First-principles data

r2SCAN+rVV10 predicts that Th2NAsO (P2/m, no. 10) has an energy relative to the P3m1 order of 0.902 meV/atom.